tungsten titanium carbide (WTi2C3) (space group Cm) | BEEF-vdW | density of states N(E) averaged over approximately EF ± 0.2 eV 0.498 states/eV per atom
AgPd2Zn intermetallic (space group Fm-3m), constrained to the MgPd2Zn lattice | DFT (LDA) | density of states N(E) averaged over approximately EF ± 0.2 eV 0.189 states/eV per atom | average vF 9.426 10⁵ m/s
Ti3PO2 (space group P-3m1) | DFT-PBEsol | density of states N(E) averaged over approximately EF ± 0.2 eV 0.701 states/eV per atom
RuAl7 intermetallic (space group P4/mmm) | DFT (LDA) | density of states N(E) averaged over approximately EF ± 0.2 eV 0.396 states/eV per atom
MoPd8 intermetallic (space group I4/mmm) | DFT-PBEsol | density of states N(E) averaged over approximately EF ± 0.2 eV 0.881 states/eV per atom | arithmetic mean of the Voigt and Reuss shear moduli 78.98 GPa | Hill Young's modulus EH 211.4 GPa | elastic stiffness coefficient c11 342.5 GPa | elastic stiffness coefficient c12 126.3 GPa | elastic stiffness coefficient c13 185.3 GPa
Y3TiO (space group Pm-3m) | LAK | density of states N(E) averaged over approximately EF ± 0.2 eV 0.759 states/eV per atom | near-EF spin polarization -30.94 % | largest on-site spin moment 1.440 μ_B
Ti4CrC2N3 (space group R3m) | vdW-DF-C09 | density of states N(E) averaged over approximately EF ± 0.2 eV 0.269 states/eV per atom | near-EF spin polarization -10.49 % | largest on-site spin moment 2.144 μ_B
WRu2Zn intermetallic (space group P4/mmm) | DFT-r2SCAN | density of states N(E) averaged over approximately EF ± 0.2 eV 0.484 states/eV per atom | average vF 3.968 10⁵ m/s | arithmetic mean of the Voigt and Reuss shear moduli 96.94 GPa | Hill Young's modulus EH 257.4 GPa | elastic stiffness coefficient c11 338.6 GPa | elastic stiffness coefficient c12 245.8 GPa
Mn2Pt3Ni5 intermetallic (space group P4/mmm) | DFT-PBEsol | density of states N(E) averaged over approximately EF ± 0.2 eV 1.340 states/eV per atom | near-EF spin polarization -8.51 % | largest on-site spin moment 3.274 μ_B
cobalt iridium germanide (CoIr3Ge2) (space group P-6m2), at 2 GPa | v2-sregTM | density of states N(E) averaged over approximately EF ± 0.2 eV 0.600 states/eV per atom
silver scandium germanide (Ag2ScGe) (space group P4/mmm) | DFT-HSE06 | density of states N(E) averaged over approximately EF ± 0.2 eV 0.461 states/eV per atom | arithmetic mean of the Voigt and Reuss shear moduli 31.99 GPa | Hill Young's modulus EH 85.28 GPa | elastic stiffness coefficient c11 127.1 GPa | elastic stiffness coefficient c12 100.5 GPa | elastic stiffness coefficient c13 60.85 GPa
tantalum nickel silicide (TaNi2Si2) (space group I4/mmm) | DFT (LDA) | density of states N(E) averaged over approximately EF ± 0.2 eV 0.466 states/eV per atom